{"formula": "tetragonal SiTe2", "sg": "I-42d", "xc": "LDA", "remark": "doubtful: it relaxed to a cell whose proportions differ from the given one's by over 8%", "c33 [GPa]": 36.40, "c44 [GPa]": 26.68, "Poisson's ratio (Hill)": 0.257, "isotropic aggregate V_P [km/s]": 2.433, "S-wave velocity of the polycrystalline material [km/s]": 1.391, "Θ_D (elastic) [K]": 146.8}